r2SCAN+U run on monoclinic Cu₁₅Fe₃Sc₁₆AlTiO₃₈N (Cm, monoclinic) finished: bulk modulus = 155 GPa
DFT-r2SCAN run on beta1-trinickel silicide finished: bulk modulus = 241 GPa
DFT-r2SCAN run on orthorhombic TiTa₂V₂B₆ (Cmmm, orthorhombic) finished: bulk modulus = 284 GPa
PET-OMAD-S (machine-learned potential) run on Ti2TaGe6 (C222) finished: bulk modulus = 131 GPa
DFT-PBEsol run on monoclinic Hg₃NBr₃ (Pm, monoclinic) finished: bulk modulus = 29 GPa
DFT-r2SCAN run on BaSn(AsO4)2 (P-3) finished: bulk modulus = 47 GPa
DFT-r2SCAN run on Heusler Ru₂ZrSn finished: bulk modulus = 209 GPa
DFT-r2SCAN run on Zn4Se3S (R3m) finished: bulk modulus = 68 GPa